At the r²SCAN+U level, CsCoCl3·2H2O in Pcca shows a constant-volume heat capacity (Cv, 50 K) of 62 J/(mol K), a constant-volume heat capacity (Cv, 100 K) of 117 J/(mol K), a constant-volume heat capacity (Cv, 200 K) of 165 J/(mol K), a constant-volume heat capacity (Cv, 298 K) of 188 J/(mol K), a constant-volume heat capacity (Cv, 600 K) of 219 J/(mol K) and a constant-volume heat capacity (Cv, 1000 K) of 236 J/(mol K).